Calculated properties

r2SCAN meta-GGA predicts that La₂InGaO₆ (lanthanum indium gallium oxide) [P2₁/c] (at 300 K) has a third- to second-order force ratio F_3/F_2 in percent at classical thermal displacements of 16, a percentage contribution of four-phonon processes to the scattering of heat-carrying phonons of 6 and a wave-like tunneling share of κ_L in percent of 12.